crystal	space group	method	result
HfZrNb2O8	#6	WC	unit cell volume (12 atoms) 131.8 Å³
Ta2WRu	#123	MACE-MPA-0 (machine-learned potential)	unit cell volume 66.19 Å³; number of formula units Z 1; volume per atom 16.55 Å³
In3GaN2Sb2	#8	DFT (LDA)	unit cell volume (16 atoms) 345.4 Å³
SrMg2Ga2N4	#8	r2SCANh	unit cell volume 229.3 Å³; number of atoms in the cell 18
KGaPbS4	#82	DFT-r2SCAN	unit cell volume 416.4 Å³; number of atoms in the cell 14
TaCoGe	#216	DFT-PBE	unit cell volume 186.0 Å³; number of formula units Z 4
Ag3SbO4	#218	MACE-MPA-0 (machine-learned potential)	unit cell volume (Z = 2) 256.1 Å³; volume per atom 16.01 Å³
Pb5C4Ge	#156	PET-OMAD-S (machine-learned potential)	unit cell volume 205.3 Å³; number of atoms in the cell 10